| Crystal | Space group | Theory | Remark | Bulk over shear modulus | Longitudinal sound speed [km/s] | Transverse sound speed [km/s] | Mean sound speed [km/s] | Debye temperature [K] | Minimum lattice thermal conductivity [W/(m K)] |
|---|---|---|---|---|---|---|---|---|---|
| MgCo4Ge6 | I-42m | r2SCAN | metallic, and in good metals electrons carry most of the heat | 1.83 | 5.83 | 3.28 | 3.65 | 445 | 1.2 |